DFT results

r2SCAN+U, with Gd³⁺ and U = 5 eV run on gadolinium manganese osmium hydride (GdMnOsH6) (F-43m, no. 216), U: 5, valence: 3 finished: band gap with the 4f electrons by r2SCAN+U = 0.00 eV